Computed values

When FeAl₆Si₂ (P6̄2m, #189) is calculated with DFT-r2SCAN, the unit-cell volume (Z = 1) is 136.5 Å³. When CsKFeGeTe₄ (I222, #23) is calculated with DFT-r2SCAN, the conventional cell volume is 572.3 Å³ and the number of formula units Z is 2. We ran DFT-HSE06 on Ge₃Se₂O₄ (P1, #1) and found that its unit cell volume (Z = 1) is 166.0 Å³. We ran DFT-PBEsol on WPtCu (P4/nmm, #129) and found that its unit-cell volume is 84.13 Å³ and its number of atoms in the cell is 6. We ran r²SCAN+rVV10 on iseite (Mn₂Mo₃O₈) and found that its conventional cell volume (Z = 2) is 293.3 Å³. When Ba₁₀Tb₆O₁₅I₈ (P2/m, #10) is calculated with r²SCAN+rVV10, the unit cell volume is 1086 Å³, the number of atoms in the cell is 39 and the volume per atom is 27.85 Å³. We ran PET-OMat-S+D3(BJ) (machine-learned potential) on Cd4TeSe2S (P-42m) and found that its unit cell volume is 233.7 Å³ and its number of formula units Z is 1. We ran DFT-r2SCAN on Ba₂As (Fm3̄m, #225) and found that its conventional cell volume (12 atoms) is 483.5 Å³.